DFT results

| Formula | Symmetry | Theory | Result |
|---|---|---|---|
| Au4Si | Im-3m | HISS | unit cell volume 194.4 Å³; number of formula units Z 2 |
| lanthanum orthovanadate (LaVO4) | P4/nbm | HSE | unit cell volume 159.7 Å³; number of formula units Z 2 |
| Fr4HfS4 | I-42m | r2SCAN+rVV10 | unit cell volume 714.8 Å³; number of formula units Z 2 |
| Pd3PtAs8 | R-3 | GGA-PBEsol | unit cell volume (hexagonal axes, Z = 3) 643.3 Å³ |
| Ca2Ga2O2Se3 | P-3m1 | r2SCAN+rVV10 | unit cell volume (Z = 1) 186.7 Å³ |
| GeSiTe3 | P21/c | r2SCAN+rVV10 | unit cell volume (20 atoms) 619.8 Å³ |
| C7H4N2O2Se | P21 | r2SCAN+rVV10 | unit cell volume 371.8 Å³; number of formula units Z 2; volume per atom 11.62 Å³ |
| Lu3AgO6 | P2/m | rMS-RPBEl | unit cell volume (Z = 1) 134.0 Å³ |
| ZrTi3Co2Ni2Ge4 | Pm | r²SCAN | unit cell volume (12 atoms) 169.3 Å³ |
| CoPtPd2Si5 | P3m1 | r2SCAN+SOC | unit cell volume (Z = 1) 137.0 Å³ |
| RuCoNi2 | P-6m2 | GGA-PBEsol | unit cell volume (4 atoms) 45.33 Å³ |
| TiPd3 | I4/mmm | r²SCAN | unit cell volume 118.7 Å³; number of atoms in the cell 8 |
| RuNbN2 | P-3m1 | PET-MAD-S 1.6 (machine-learned potential) | unit cell volume (8 atoms) 85.49 Å³ |
| BiInN2 | P4/mmm | LAK | unit cell volume (Z = 1) 61.74 Å³; volume per atom 15.43 Å³ |
| LiS | I4/mmm | r²SCAN | unit cell volume (8 atoms) 165.0 Å³ |
| Mo2Si | P-3m1 | GGA-PBEsol | unit cell volume (3 atoms) 43.15 Å³ |
| wurtzstannite AZTS | - | r²SCAN | unit cell volume 367.5 Å³; number of formula units Z 2 |
| Ca5Ge2Bi | I4/mcm | r2SCAN+rVV10 | unit cell volume (Z = 4) 906.2 Å³; volume per atom 28.32 Å³ |
| Pd2B | Pnnm | HSE | unit cell volume 75.34 Å³; number of atoms in the cell 6 |
| SrCuSb | P63/mmc | vdW-DF2 | unit cell volume 173.4 Å³; number of formula units Z 2 |
| Pd2Co3Pt2Ni | I-4m2 | r²SCAN | unit cell volume (16 atoms) 211.7 Å³ |
| LiTaS2 | P-6m2 | r²SCAN | unit cell volume 64.44 Å³; number of formula units Z 1; volume per atom 16.11 Å³ |
| SrCaN2H | P-1 | BEEF-vdW | unit cell volume 168.8 Å³; number of atoms in the cell 10 |
| Li4SO | P4/mmm | DFT-LDA | unit cell volume (6 atoms) 66.61 Å³ |
| Nb4ZnC2As | P-6m2 | r²SCAN | unit cell volume (8 atoms) 115.6 Å³ |
| ZnSiAsP | I212121 | MACE-MPA-0 (machine-learned potential) | unit cell volume 333.7 Å³; number of formula units Z 4 |
| barium bromide iodide (BaIBr) | Pnma | r²SCAN | unit cell volume (12 atoms) 455.4 Å³ |
| In6GaAlN8 | P3m1 | r²SCAN | unit cell volume (16 atoms) 229.0 Å³; volume per atom 14.31 Å³ |
| chalcopyrite copper aluminum selenide | - | HSE06+D3 | unit cell volume 335.7 Å³; number of atoms in the cell 16; volume per atom 20.98 Å³ |
| Fe3Pd2 | I4/mmm | GGA-PBEsol | unit cell volume 128.7 Å³; number of atoms in the cell 10 |
| Ti4Ge3C | P-43m | PET-MAD-S 1.6 (machine-learned potential) | unit cell volume 167.8 Å³; number of atoms in the cell 8 |
| Pb2Cd2SnSe5 | P-1 | GGA-PBEsol | unit cell volume (Z = 1) 255.2 Å³ |